First-principles data

r²SCAN predicts that Y4SrS5 [R-3m, #166] (using the SrY4Se5 cell parameters) (remark: doubtful: the k-mesh, or the interpolation on it, may be too coarse) has a density of states within about 0.2 eV of the Fermi level of 0.355 states/eV per atom.

LAK predicts that MgZrGa2 [P4/mmm] has a density of states within about 0.2 eV of the Fermi level of 0.276 states/eV per atom and a mean Fermi velocity of 7.900 10⁵ m/s.

PBEsol gives Ni5Ti [Cmmm, #65] a density of states within about 0.2 eV of the Fermi level of 1.031 states/eV per atom, a shear modulus (Hill average) of 93.04 GPa, a Young's modulus (Hill average) of 244.3 GPa, a Poisson's ratio (Hill average) of 0.313, a longitudinal speed of sound in a polycrystal of 6.297 km/s and a transverse speed of sound in a polycrystal of 3.284 km/s.

LDA predicts that Ge4Si3C [Pm, #6] has a density of states within about 0.2 eV of the Fermi level of 0.121 states/eV per atom.

TASK predicts that CaLaCo4Ge4 [P4/mmm] has a density of states within about 0.2 eV of the Fermi level of 0.646 states/eV per atom.

r2SCAN-L predicts that the (100) surface of SrPtAgGa2 [P4/nmm] (4.4 Å film) has a density of states within about 0.2 eV of the Fermi level of 0.546 states/eV per atom.

PBEsol gives hafnium monoboride (HfB) [Cmcm, #63] a density of states within about 0.2 eV of the Fermi level of 0.556 states/eV per atom and a mean Fermi velocity of 4.126 10⁵ m/s.

r²SCAN predicts that a PtRh2V(100) slab [Ama2, #40] (film 4.3 angstroms in thickness) has a density of states within about 0.2 eV of the Fermi level of 1.316 states/eV per atom.

r2SCAN+SOC gives IrSi [P21/c] a density of states within about 0.2 eV of the Fermi level of 0.091 states/eV per atom.

r²SCAN predicts that Sc4InGaN2 [P-6m2] has a density of states within about 0.2 eV of the Fermi level of 0.500 states/eV per atom.

PBEsol predicts that Nb2TiSi2 [P4/mbm, #127] has a density of states within about 0.2 eV of the Fermi level of 0.284 states/eV per atom, a shear modulus (Hill average) of 132.1 GPa, a Young's modulus (Hill average) of 322.8 GPa, an elastic constant C11 of 366.0 GPa, an elastic constant C12 of 102.1 GPa and an elastic constant C13 of 120.5 GPa.

LDA predicts that WFeNi6 [P4/mmm] (at 2.5 GPa) has a density of states within about 0.2 eV of the Fermi level of 1.252 states/eV per atom, a spin polarisation near the Fermi level of -44.71 % and a largest spin moment on one atom of 2.791 μB.

LDA predicts that NiHfGeSi [P4/nmm, #129] has a density of states within about 0.2 eV of the Fermi level of 0.541 states/eV per atom.

PBEsol predicts that Al3Ir2RuSc3 [P-62m, #189] (uniaxially strained by -3.6% along [0001]) has a density of states within about 0.2 eV of the Fermi level of 0.774 states/eV per atom, an energy relative to the unstrained cell of 8.323 meV/atom and a uniaxial stress, positive in tension of -4.835 GPa.

rVV10 gives hexagonal molybdenum monophosphide (uniaxially strained by +2.4% along [1-100]) a density of states within about 0.2 eV of the Fermi level of 0.460 states/eV per atom, a mean Fermi velocity of 5.437 10⁵ m/s, an energy relative to the unstrained cell of 6.755 meV/atom and a uniaxial stress, positive in tension of 6.016 GPa.

HSE06 gives CoPt3 [C2/m] a density of states within about 0.2 eV of the Fermi level of 0.484 states/eV per atom, a spin polarisation near the Fermi level of -40.75 %, a shear modulus (Hill average) of 88.78 GPa, a Young's modulus (Hill average) of 235.6 GPa, a largest spin moment on one atom of 2.469 μB and a Poisson's ratio (Hill average) of 0.327. As measured, CoPt3 (Cu3Au type, Pm-3m) has an ordered moment of 1.64 μB (for Co, atomically ordered).

OFR2 predicts that Ta2Zr2C3 [C2/m, #12] (at 1.5 gigapascals) has a density of states within about 0.2 eV of the Fermi level of 0.293 states/eV per atom.

vdW-DF3-opt1 predicts that Zn2WTi5 [I4/mmm, #139] has a density of states within about 0.2 eV of the Fermi level of 1.376 states/eV per atom.

HSE06 gives La3As2S [Immm, #71] a density of states within about 0.2 eV of the Fermi level of 0.251 states/eV per atom.

r²SCAN predicts that Pt5Ni4Co [P4/mmm] has a density of states within about 0.2 eV of the Fermi level of 0.957 states/eV per atom, a spin polarisation near the Fermi level of -61.52 % and a largest spin moment on one atom of 2.139 μB.

r2SCAN+rVV10 gives Ga2AlN2P [P3m1] (at 15 GPa) a density of states within about 0.2 eV of the Fermi level of 0.091 states/eV per atom.

HSE06 gives CuTiGeSi [P4/nmm, #129] a density of states within about 0.2 eV of the Fermi level of 0.414 states/eV per atom.

PBEsol gives FeRu3WSi5 [P4mm, #99] a density of states within about 0.2 eV of the Fermi level of 0.455 states/eV per atom.

r²SCAN predicts that IrFe7 [P4/mmm, #123] has a density of states within about 0.2 eV of the Fermi level of 0.546 states/eV per atom, a spin polarisation near the Fermi level of -28.57 % and a largest spin moment on one atom of 2.748 μB.

BLYP gives CaNiSi3 [I4mm] a density of states within about 0.2 eV of the Fermi level of 0.293 states/eV per atom.

LDA predicts that Fe3CoMn2 [P4/mmm] has a density of states within about 0.2 eV of the Fermi level of 1.566 states/eV per atom and a largest spin moment on one atom of 0.000 μB.

PBEsol+U+SOC predicts that AgPt2Pd2Sr [Imm2, #44] has a density of states within about 0.2 eV of the Fermi level of 0.583 states/eV per atom.

HSE06 gives tungsten hemiboride (W2B) [I4/mcm, #140] (uniaxially strained by +4.5% along [100], zero transverse strain) a density of states within about 0.2 eV of the Fermi level of 0.425 states/eV per atom, an energy relative to the unstrained cell of 41.42 meV/atom and a uniaxial stress, positive in tension of 22.90 GPa.

mTASK gives ZnPt2Ge2 [P-3m1, #164] (at 8 gigapascals) a density of states within about 0.2 eV of the Fermi level of 0.340 states/eV per atom.

PBEsol gives Zn4Ag5 [I4/mmm, #139] a density of states within about 0.2 eV of the Fermi level of 0.259 states/eV per atom.

HSE06 predicts that TaPd2 [I4/mmm] has a density of states within about 0.2 eV of the Fermi level of 0.320 states/eV per atom and a mean Fermi velocity of 5.957 10⁵ m/s.

TASK predicts that LaAu2SbAs [P4/nmm] (on the lattice of LaPd2SbAs) (remark: doubtful) has a density of states within about 0.2 eV of the Fermi level of 0.209 states/eV per atom.